According to r2SCAN, the tungsten chromium boride W₂CrB₅ in No. 38 has an E_form of -0.28 eV/atom.

At the r2SCAN level, the cesium molybdenum oxide Cs₃MoO₃ in No. 12 shows an E_form of -1.50 eV/atom.

According to r2SCAN, the gadolinium silver copper iodide GdAgCuI₅ in No. 4 has an E_form of -0.90 eV/atom.

According to r2SCAN, Mg3N2 in R-3c has an E_form of -0.87 eV/atom. In the lab, Mg3N2 (Ia-3) shows a formation enthalpy of -463 kJ/mol.

According to r²SCAN+U, Mn2FeAsO8 in Immm has an E_form of -1.67 eV/atom.

At the r2SCAN level, LaAg3Fe4O12 in Im-3 shows an E_form of -1.40 eV/atom.

According to r²SCAN+U, Cl2 Co1 F4 K2 in No. 12 has an E_form of -2.08 eV/atom.

According to r²SCAN+rVV10, the cesium copper fluoride CsCuF₄ in No. 127 (non-spin-polarized) has an E_form of -2.23 eV/atom.